Crystal	Space group	Method	Remark	Result
Pu3LiK4O8	C2/m, No. 12	r²SCAN+U	-	plasma frequency 0.61 eV; rms Fermi velocity 1.10 ×10⁵ m/s; resistivity times mean free path 159 ×10⁻¹⁶ Ω m²; lowest plasma frequency 0.04 eV; highest plasma frequency 1.06 eV; resistivity times mean free path along best axis 53.7 ×10⁻¹⁶ Ω m²
La3Au3Bi4	I-43d	r²SCAN+rVV10	-	mean on site force constant (La) 86 N/m; mean on site force constant (Au) 84 N/m; mean on site force constant (Bi) 98 N/m
InErCaCl6	P-31c, No. 163	r²SCAN+rVV10 shifted to the HSE06 gap	-	refractive index at 589 nm (across c) 1.84; refractive index at 589 nm (along c) 1.83
Pt4CoLa7	Cm, No. 8	r²SCAN	-	shear modulus 14.5 GPa; Young's modulus 40.1 GPa; Poisson ratio 0.38; density 8.71 g/cm³; hydrostatic bulk modulus 54.3 GPa; universal anisotropy index 1.2
non-crystalline Hf20.5Zr7.6Y5.7Si4.2O40.4N21.7	-	r²SCAN+rVV10	a learned potential made the glass	mean Born charge (Hf) 4.79 e; mean Born charge (N) -3.10 e; mean Born charge (O) -2.57 e; mean Born charge (Si) 3.43 e; mean Born charge (Y) 4.00 e; mean Born charge (Zr) 4.89 e
AgCaPO4	Cmcm, No. 63	AFQMC on cohesion (against r²SCAN)	-	correction by AFQMC to the cohesive energy -0.05 eV per atom
MgYbRb2Sb2	P-4m2, No. 115	r²SCAN with spin–orbit coupling	-	r2SCAN gap with the coupling 0.11 eV
Pd8AsP2	C2/m, No. 12	r²SCAN	-	permittivity at 633 nm (ε1) -3.4; permittivity at 633 nm (ε2) 20